Simulation summary

## KLiZnO2 (C2/m, No. 12)
r2SCAN results
unit cell volume (20 atoms): 255.0 Å³